DFT results

When tetragonal Cu₂HgO (I4₁/amd) is calculated with r²SCAN, the mean Bader charge (Cu) is 0.63 e, the mean Bader charge (Hg) is -0.11 e and the mean Bader charge (O) is -1.14 e. When cubic La₃SiBr₃ (I4₁32) is calculated with r²SCAN+rVV10, the mean Bader charge (La) is 1.50 e, the mean Bader charge (Si) is -2.07 e and the mean Bader charge (Br) is -0.80 e. We ran r²SCAN+rVV10 on C12H18N4NiO3 (P-1) and found that its mean Bader charge (N) is -1.24 e, its mean Bader charge (H) is 0.12 e, its mean Bader charge (Ni) is 0.96 e, its mean Bader charge (C) is 0.47 e and its mean Bader charge (O) is -1.25 e. When CrSe2 (R3m) is calculated with r²SCAN+rVV10, the mean Bader charge (Cr) is 1.13 e and the mean Bader charge (Se) is -0.57 e. When orthorhombic Mg₅ZrIr₆ (Cmmm) is calculated with r²SCAN, the mean Bader charge (Mg) is 1.62 e, the mean Bader charge (Zr) is 1.77 e and the mean Bader charge (Ir) is -1.64 e. We ran r²SCAN on orthorhombic ScMgAgSn (Pmmm) and found that its mean Bader charge (Sc) is 1.43 e, its mean Bader charge (Mg) is 1.48 e, its mean Bader charge (Ag) is -1.35 e and its mean Bader charge (Sn) is -1.55 e. When monoclinic C₁₂H₁₂Cl₂N₂Pt (C2/c) is calculated with r²SCAN+rVV10, the mean Bader charge (N) is -1.25 e, the mean Bader charge (H) is 0.08 e, the mean Bader charge (Pt) is 0.73 e, the mean Bader charge (C) is 0.16 e and the mean Bader charge (Cl) is -0.54 e. When tetragonal WFeAl (I4mm) is calculated with r²SCAN, the mean Bader charge (W) is -0.56 e, the mean Bader charge (Fe) is -0.93 e and the mean Bader charge (Al) is 1.49 e. When NiPd2Bi4 (C2/m) is calculated with r²SCAN, the mean Bader charge (Ni) is -0.15 e, the mean Bader charge (Pd) is -0.50 e and the mean Bader charge (Bi) is 0.29 e. We ran r²SCAN on cubic SrCu₃Sn₄O₁₂ (Im3̄) and found that its mean Bader charge (Sr) is 1.60 e, its mean Bader charge (Cu) is 1.19 e, its mean Bader charge (Sn) is 2.59 e and its mean Bader charge (O) is -1.29 e. We ran r²SCAN on trigonal Zr₈Sn₄CN₃ (P3̄m1) and found that its mean Bader charge (Zr) is 1.53 e, its mean Bader charge (Sn) is -1.02 e, its mean Bader charge (C) is -2.19 e and its mean Bader charge (N) is -1.98 e. When Ca2MgPd (P4/mmm) is calculated with r²SCAN, the mean Bader charge (Ca) is 1.27 e, the mean Bader charge (Mg) is -0.75 e and the mean Bader charge (Pd) is -1.78 e. We ran r²SCAN on cubic Pd₂PtSn (F4̄3m) and found that its mean Bader charge (Pd) is -0.16 e, its mean Bader charge (Pt) is -0.64 e and its mean Bader charge (Sn) is 0.97 e. We ran r²SCAN on Sc2NiPdGa4 (Amm2) and found that its mean Bader charge (Sc) is 1.57 e, its mean Bader charge (Ni) is -0.86 e, its mean Bader charge (Pd) is -1.29 e and its mean Bader charge (Ga) is -0.25 e. We ran r²SCAN+rVV10 on monoclinic Ba₃Mg₂Bi₄ (C2/m) and found that its mean Bader charge (Ba) is 1.28 e, its mean Bader charge (Mg) is 1.46 e and its mean Bader charge (Bi) is -1.69 e. We ran r²SCAN on tetragonal Sr₂NiPt₄Sn₃ (P4̄m2) and found that its mean Bader charge (Sr) is 1.45 e, its mean Bader charge (Ni) is 0.16 e, its mean Bader charge (Pt) is -1.18 e and its mean Bader charge (Sn) is 0.56 e. When orthorhombic ordered W₀.₅Mo₀.₅C (Imm2) is calculated with r²SCAN, the mean Bader charge (W) is 1.49 e, the mean Bader charge (Mo) is 1.31 e and the mean Bader charge (C) is -1.40 e. When monoclinic Cu(OH)F (P2₁/c) is calculated with r²SCAN+U+rVV10, the mean Bader charge (Cu) is 1.33 e, the mean Bader charge (O) is -1.21 e, the mean Bader charge (H) is 0.66 e and the mean Bader charge (F) is -0.78 e. We ran r²SCAN+rVV10 on Y5Sb4Te (I4/mmm) and found that its mean Bader charge (Y) is 1.73 e, its mean Bader charge (Sb) is -1.79 e and its mean Bader charge (Te) is -1.49 e. When tetragonal ordered Mg₂.₅Zn₀.₅In₂ (P4/mmm) is calculated with r²SCAN, the mean Bader charge (Mg) is 1.44 e, the mean Bader charge (Zn) is -1.80 e and the mean Bader charge (In) is -1.35 e. We ran r²SCAN+rVV10 on triclinic C₁₇H₁₆O₃ (P1̄) and found that its mean Bader charge (C) is 0.15 e, its mean Bader charge (H) is 0.06 e and its mean Bader charge (O) is -1.17 e. We ran r²SCAN on monoclinic Rb₅OsO₆ (C2/m) and found that its mean Bader charge (Rb) is 0.84 e, its mean Bader charge (Os) is 2.72 e and its mean Bader charge (O) is -1.15 e. When trigonal AgNiScF₆ (P3̄1c) is calculated with r²SCAN+U, the mean Bader charge (Ag) is 0.84 e, the mean Bader charge (Ni) is 1.49 e, the mean Bader charge (Sc) is 2.24 e and the mean Bader charge (F) is -0.76 e. We ran r²SCAN on trigonal CaZnSbH (P3m1) and found that its mean Bader charge (Ca) is 1.48 e, its mean Bader charge (Zn) is 0.22 e, its mean Bader charge (Sb) is -1.12 e and its mean Bader charge (H) is -0.58 e.